Simulation summary

crystal & symmetry & theory & E_hull [meV per atom] & atomisation energy per atom [eV/atom] & density of states at the Fermi level [per eV per atom] & unrenormalized Sommerfeld coefficient γ0 [mJ/(mol K²)] & crystal density [g/cm³] & E_form (SOC) [eV/atom] \\
\hline
Ba5Sn4 & C2/m, #12 & r2SCAN & 27 & 3.38 & 0.19 & 3.96 & 5.20 & -0.798 \\